Formula; Symmetry; Functional; Result
HfZrSi2O8; Pmmm, orthorhombic; r2SCAN+rVV10; unit cell volume (12 atoms) 124.9 Å³
MgCd4SeS4; I-4, tetragonal; PBEsol+D3(BJ); "unit cell volume (20 atoms) 491.9 Å³; volume per atom 24.60 Å³"
CoSn8; P-62m, hexagonal; r2SCAN+rVV10; "unit cell volume 222.5 Å³; number of formula units Z 1; volume per atom 24.72 Å³"
GaAl2BN4; I-4; MS1; "unit cell volume 150.3 Å³; number of formula units Z 2; volume per atom 9.393 Å³"
Ba2VI6; P2_1/c, monoclinic; r2SCAN+U+rVV10; "unit cell volume (Z = 2) 708.1 Å³; volume per atom 39.34 Å³"
BaCoF4; Cmc2_1, orthorhombic; r2SCANh; unit cell volume (Z = 4) 355.4 Å³
Li3AgCl4; Pmn2_1, orthorhombic; DFT (r2SCAN); "unit cell volume (Z = 2) 349.4 Å³; volume per atom 21.84 Å³"
TiVGe2Si2; F222, orthorhombic; DFT (r2SCAN); "unit cell volume 339.9 Å³; number of atoms in the cell 24"
calcium ferrite-type CaAl2O4; Pnma, orthorhombic; DFT (r2SCAN); "unit cell volume 262.6 Å³; number of formula units Z 4; volume per atom 9.380 Å³"
SnSiGe2; R3m, rhombohedral; SevenNet-l3i5 (machine-learned potential); "unit cell volume (hexagonal axes) 303.2 Å³; number of formula units Z 3; volume per atom 25.27 Å³"
Sc3InO; Pm-3m, cubic; DFT (r2SCAN); unit cell volume (5 atoms) 87.15 Å³
Cu3TaS3Te; R3m; hybrid DFT (HSE06); "unit cell volume (hexagonal axes) 547.3 Å³; number of formula units Z 3"
oldhamite (CaS); -; DFT (PBE); "unit cell volume 187.1 Å³; number of atoms in the cell 8; volume per atom 23.39 Å³"
Ta2O5; I4/mmm, tetragonal; SevenNet-0 (machine-learned potential); unit cell volume (14 atoms) 270.0 Å³
VSn2Se6; R-3, rhombohedral; r2SCAN+D3(BJ); unit cell volume (hexagonal axes, 27 atoms) 652.9 Å³
Sc2Zn; I4/mmm, tetragonal; DFT (r2SCAN); unit cell volume (Z = 2) 125.2 Å³